At the r²SCAN+rVV10 level, the (0001) Mg3Sc2Al8Te8S10 surface (R-3m, No. 166) shows a surface ionisation potential from a semi-local functional of 7.42 eV and a surface semilocal EA of 5.10 eV.